Computed values

ordered Hg0.4Zn0.6S0.4Te0.6(010) (#44), slab thickness = 8.5 Å; MS0; surface electron affinity 4.11 eV